First-principles data

Formula, Symmetry, Functional, Magnetic moment [μB/atom]
MgThO₃, R3c, DFT-r2SCAN, 0.00